* CaAl2O(BO3)2 (space group R-3c, no. 167), T = 300 K: r2SCAN meta-GGA third- to second-order force ratio F3/F2 in percent at classical thermal displacements 13, four-phonon percentage of the total scattering rate of heat-carrying phonons 25, percentage contribution of tunneling to thermal conductivity 13
* CsMnF4 (space group P4/n, no. 85), T = 300 K: r2SCAN+U third- to second-order force ratio F3/F2 in percent at classical thermal displacements 21, four-phonon percentage of the total scattering rate of heat-carrying phonons 29, percentage contribution of tunneling to thermal conductivity 39